formula & space group & theory & highest polar longitudinal optical phonon frequency [cm-1] \\
\hline
As4 Fe1 & C2221 & r²SCAN & 342 \\
Cr1 O6 Te1 Tm1 & P-31c & r2SCAN+U and HSE06 & 750 \\
Co(SCN)2 & C2/m & r2SCAN+rVV10 and PBEsol+U & 2198 \\
Cs2 Li2 O4 Ti1 & P-1 & r²SCAN & 800 \\
HgC12N6H8Br2 & P-1 & r2SCAN and r2SCAN+rVV10 & 3210 \\
double perovskite LiLa2NbO6 & - & r²SCAN & 671 \\
Mg7 N6 Si1 & Ibam & r²SCAN & 921 \\
BiMnSe2I & C2/m & r2SCAN+rVV10 and PBEsol+U & 216 \\